{"compound": "Ba2PtHfO6", "space_group": "Fm-3m", "method": "r2SCAN", "highest O NQR frequency [MHz]": 2.17}